Simulation summary

At the r2SCAN+rVV10 level, BaScSb (space group I4/mmm) shows an average QTAIM atomic volume of Ba of 31.7 Å³, an average QTAIM atomic volume of Sc of 19.4 Å³ and an average QTAIM atomic volume of Sb of 46.8 Å³.
According to PBEsol, L12 Pd3Sn (space group Pm-3m) (-3% biaxial strain in the (001) plane) has an E_strained − E_unstrained of 22.29 meV/atom and a mean biaxial stress (tension positive) of -8.323 GPa.
At the r2SCAN+rVV10 level, P4/nmm CaHCl(001) on R-3m NaLuS2(10-14) shows a W_sep of 0.722 J m⁻², a shortest nearest-neighbor distance across the interface of 2.66 Å and an interface dipole barrier of 0.151 eV.
At the r2SCAN+rVV10 level, VCrN (space group P-31m) shows an E_form of -0.72 eV atom⁻¹.
At the r2SCAN+rVV10 with HSE06 band edges level, gallium on the copper site in Cu3Ga3Te4Se2 (space group C2) (Wyckoff site 4c, atomic coordinates 0.04, 0, 0.29) (remark: further charges may be stable) shows a ZPL position for hole capture by a center of charge 0 of 0.69 eV, a lattice relaxation energy for hole capture by the 0 charge state of 0.38 eV, a mean energy of the phonons coupled to hole capture by a centre of charge 0 of 7 meV, a lower-bound Huang-Rhys factor for capture of a hole by the defect with charge 0 of 56.0 and a ΔEb (classical, nonradiative hole capture, q = 0) of 0.06 eV.
According to HSE06, Fr2Na2IrO4 (space group C2/m) has a theoretical bandgap energy of 2.12 eV.
According to HSE06, hcp Al has a near-Fermi-level density of states (DOS, window half-width ≈ 0.2 eV) of 0.372 states/eV per atom, an average electron speed at the Fermi level of 16.55 10⁵ m/s, a G_Hill of 22.06 GPa, a Young's modulus (Voigt–Reuss–Hill average) of 60.56 GPa, a relative total energy (Pm-3n phase taken as zero) of -42.45 meV/atom and a Poisson's ratio (Voigt–Reuss–Hill average) of 0.373. In experiments on Al (Fm-3m), the shear modulus is 26.1 GPa (293 K), the Young's modulus is 70 GPa (bulk) and the Poisson's ratio is 0.347 (treated as isotropic solid).
According to r²SCAN, Y2Pt9Zn (space group P4/mmm) has an elastic stiffness constant C11 of 268 GPa, an elastic stiffness constant C12 of 159 GPa, an elastic stiffness constant C13 of 167 GPa, an elastic stiffness constant C33 of 270 GPa, an elastic stiffness constant C44 of 90.9 GPa and an elastic stiffness constant C66 of 80.4 GPa.
At the r²SCAN level, AgScCr2O8·2H2O (space group P-1) shows an elastic stiffness constant C44 of 14.7 GPa, an elastic stiffness constant C55 of 29.6 GPa, an elastic stiffness constant C66 of 15.2 GPa, an elastic stiffness constant C14 of 2.1 GPa, an elastic stiffness constant C15 of 1.5 GPa and an elastic stiffness constant C16 of -5.2 GPa.
At the r²SCAN level, LiMn2Al8 (space group Pbam) shows a volume of 16.4 Å³/atom.
At the r²SCAN level, Au4Ga2Sn5 (space group C2/m) shows an ε2^inter(3 eV) of 8.2 and an ε2^inter(5 eV) of 3.3.
According to r2SCAN+rVV10, Ba4S3 (space group R-3m) has an elastic stiffness constant C11 of 51.5 GPa, an elastic stiffness constant C12 of 21.6 GPa, an elastic stiffness constant C13 of 18.8 GPa, an elastic stiffness constant C33 of 51.3 GPa, an elastic stiffness constant C44 of 6.2 GPa and an elastic stiffness constant C14 of 1.8 GPa.